Simulation summary

Crystal, Space group, Method, Result
CeRu3Si2, P6/mmm, DFT-r2SCAN, average Bader charge of Ce 1.58 e; average Bader charge of Ru -0.86 e; average Bader charge of Si 0.51 e
CaMg2(SO4)3, P63/m, DFT-r2SCAN, average Bader charge of Ca 1.71 e; average Bader charge of Mg 1.79 e; average Bader charge of S 4.14 e; average Bader charge of O -1.48 e
SrBi2SnS6, R3, r2SCAN+rVV10, average Bader charge of Sr 1.54 e; average Bader charge of Bi 1.40 e; average Bader charge of Sn 1.73 e; average Bader charge of S -1.01 e
EuCdB5O10, P21/c, DFT-r2SCAN, average Bader charge of Eu 2.20 e; average Bader charge of Cd 1.41 e; average Bader charge of B 2.43 e; average Bader charge of O -1.58 e
V2MoAl, "P4/mmm, #123", DFT-r2SCAN, average Bader charge of V 0.45 e; average Bader charge of Mo -0.84 e; average Bader charge of Al -0.06 e
FeCl2F, "Pnna, #52", r2SCAN+U, average Bader charge of Fe 1.84 e; average Bader charge of Cl -0.55 e; average Bader charge of F -0.74 e
LaPd2In, "P63/mmc, #194", DFT-r2SCAN, average Bader charge of La 1.55 e; average Bader charge of Pd -0.89 e; average Bader charge of In 0.24 e
AgVBr4, "C2/c, #15", r2SCAN+U+rVV10, average Bader charge of Ag 0.55 e; average Bader charge of V 1.61 e; average Bader charge of Br -0.54 e
C12H13N3O5, P-1, r2SCAN+rVV10, average Bader charge of C 0.21 e; average Bader charge of H 0.20 e; average Bader charge of O -0.84 e; average Bader charge of N -0.29 e
Ag3ZnGa, C2/m, DFT-r2SCAN, average Bader charge of Ag -0.14 e; average Bader charge of Zn 0.21 e; average Bader charge of Ga 0.20 e
Y2Pd3Al5, Cmc21, DFT-r2SCAN, average Bader charge of Y 1.63 e; average Bader charge of Pd -2.86 e; average Bader charge of Al 1.06 e
Hf3CrPt12, P4/mmm, DFT-r2SCAN, average Bader charge of Hf 2.00 e; average Bader charge of Cr 1.14 e; average Bader charge of Pt -0.59 e
Pd3Cd2In2, "R-3m, #166", DFT-r2SCAN, average Bader charge of Pd -0.61 e; average Bader charge of Cd 0.31 e; average Bader charge of In 0.61 e
La4RhIrSe2, "P2/m, #10", r2SCAN+rVV10, average Bader charge of La 1.54 e; average Bader charge of Rh -1.65 e; average Bader charge of Ir -1.81 e; average Bader charge of Se -1.34 e
L21 Co2FeAl, -, DFT-r2SCAN, average Bader charge of Co -1.09 e; average Bader charge of Fe 0.24 e; average Bader charge of Al 1.95 e
Rb2MnCr2Se6, "C2/m, #12", r2SCAN+rVV10, average Bader charge of Rb 0.80 e; average Bader charge of Mn 1.20 e; average Bader charge of Cr 1.28 e; average Bader charge of Se -0.89 e
Sr2PdPt4Si3, "P-4m2, #115", DFT-r2SCAN, average Bader charge of Sr 1.43 e; average Bader charge of Pd -0.25 e; average Bader charge of Pt -1.28 e; average Bader charge of Si 0.84 e
calcium pyroniobate, "P-1, #2", DFT-r2SCAN, average Bader charge of Ca 1.65 e; average Bader charge of Nb 2.72 e; average Bader charge of O -1.25 e
AcAgTeSe, R-3m, r2SCAN+rVV10, average Bader charge of Ag 0.18 e; average Bader charge of Ac 1.97 e; average Bader charge of Te -0.86 e; average Bader charge of Se -1.29 e
MgMnAu2O6, C2/c, r2SCAN+U, average Bader charge of Mg 1.76 e; average Bader charge of Mn 1.96 e; average Bader charge of Au 1.22 e; average Bader charge of O -1.03 e
RbSb(SO4)2, "R32, #155", DFT-r2SCAN, average Bader charge of Rb 0.92 e; average Bader charge of Sb 2.20 e; average Bader charge of S 4.05 e; average Bader charge of O -1.40 e
γ-titanium monohydride, "P42/mmc, #131", DFT-r2SCAN, average Bader charge of Ti 0.90 e; average Bader charge of H -0.88 e
Zr2Rh4Pd2B, "I4/mmm, #139", DFT-r2SCAN, average Bader charge of Zr 1.81 e; average Bader charge of Rh -0.67 e; average Bader charge of Pd -0.59 e; average Bader charge of B 0.22 e
SrRhPdSi2, "I-4m2, #119", DFT-r2SCAN, average Bader charge of Sr 1.38 e; average Bader charge of Rh -0.89 e; average Bader charge of Pd -0.79 e; average Bader charge of Si 0.15 e